DFT results

Task: estimate the hybrid DFT (HSE06) result for ZnAl2S4 (space group Fd-3m).
Answer: conventional cell volume 1007 Å³, number of formula units Z 8 and volume per atom 17.98 Å³

Q: What does DFT-PBEsol give for Na3LiCl4 (sodium lithium chloride) (space group Imm2)?
A: The conventional cell volume is 400.0 Å³, the number of formula units Z is 2 and the volume per atom is 25.00 Å³.

Task: estimate the r2SCAN+D4 result for ordered Cd0.5Zn0.5O2H2 (space group Cc).
Answer: conventional cell volume 356.0 Å³ and number of atoms in the cell 40

Task: estimate the SevenNet-l3i5 (machine-learned potential) result for Ba2ZrMoO6 (barium zirconium molybdenum oxide) (space group Fm-3m).
Answer: conventional cell volume (40 atoms) 591.8 Å³